Calculated properties

Calculations on Li$_{2}$Zr$_{5}$N$_{7}$ in C2/m, no. 12 with r2SCAN yield a r2SCAN resistivity of a square wire of width 8 nm at 300 K of 92.4 μΩ-cm. With r2SCAN, we obtain for Ti$_{2}$V$_{2}$W$_{2}$Zn in I4/mmm, no. 139 a r2SCAN resistivity of a square wire of width 8 nm at 300 K of 36.7 μΩ-cm.